Computed values

ZrSi2O6 (C222, No. 21) / rigid-ion Morse (force field) / unit-cell volume (18 atoms) 319.3 Å³
Hf5Rh4Pd (P4/mmm) / DFT (r2SCAN) / unit cell volume 174.2 Å³ / number of atoms in the cell 10
MoVN2 (P-6m2, No. 187) / DFT (PBEsol) / conventional cell volume 36.35 Å³ / number of formula units Z 1
Mg3RuPd2In3 (P-62m, No. 189) / DFT (r2SCAN) / unit cell volume 166.5 Å³ / number of formula units Z 1
Ca2Pd3Au (R-3m, No. 166) / hybrid DFT (HSE06) / unit-cell volume (hexagonal axes, 18 atoms) 353.9 Å³
Co4Ni3Ag (P2/m, No. 10) / MACE-MPA-0 (machine-learned potential) / unit cell volume (8 atoms) 95.01 Å³
KTlCu2Cl4 (I222, No. 23) / DFT (PBEsol) / volume of the unit cell (Z = 2) 411.4 Å³
InGaAl2BAs5 (Cm, No. 8) / DFT (r2SCAN) / conventional cell volume 436.3 Å³ / number of atoms in the cell 20
Nb9Se (P4/mmm, No. 123) / r2SCAN+rVV10 / cell volume V (10 atoms) 177.2 Å³
cadmium thioaluminate (I-4, No. 82) / PET-MAD-S 1.6 (machine-learned potential) / volume of the unit cell (14 atoms) 318.3 Å³
BeSiCTe (R3m, No. 160) / PBE+D3(BJ) / cell volume (hexagonal axes, Z = 3) 191.9 Å³
LiOH·H2O (C2/m, No. 12) / optB86b-vdW / unit-cell volume (24 atoms) 182.2 Å³ / volume per atom 7.590 Å³
Hf2Ni3Zn2 (R-3m, No. 166) / DFT (r2SCAN) / cell volume V (hexagonal axes) 312.1 Å³ / number of formula units Z 3
RuIr2Co (P4/mmm, No. 123) / DFT (PBEsol) / unit cell volume 51.90 Å³ / number of atoms in the cell 4
SnSi3O8 (C2/m, No. 12) / DFT (PBE) / unit cell volume (24 atoms) 217.6 Å³
ScPb2TaO6 (Pmm2, No. 25) / DFT (r2SCAN) / unit cell volume (Z = 1) 137.6 Å³
Pt4Mn3Al (Im-3m, No. 229) / optB88-vdW (remark: not the ground state) / unit-cell volume (Z = 2) 240.5 Å³
Nb2WPd (Cmmm, No. 65) / DFT (r2SCAN) / unit cell volume (Z = 2) 131.8 Å³
Na2Ti3Cl8 (R3m, No. 160) / r2SCAN+rVV10 / cell volume V (hexagonal axes) 832.3 Å³ / number of formula units Z 3 / volume per atom 21.34 Å³
Na2Ni3Cl8 (R-3m, No. 166) / r2SCAN+U / unit cell volume (hexagonal axes, 39 atoms) 848.2 Å³
TaMo5Pt10 (Immm, No. 71) / DFT (r2SCAN) / volume of the unit cell (Z = 2) 491.7 Å³
Na2HfO3 (Immm) / hybrid DFT (HSE06) / conventional cell volume 142.6 Å³ / number of formula units Z 2
Na2BiNbO6 (Fm-3m, No. 225) / revTPSS / unit cell volume (Z = 4) 543.6 Å³
SrAl2TiO6 (R32, No. 155) / DFT (r2SCAN) / unit cell volume (hexagonal axes) 302.1 Å³ / number of formula units Z 3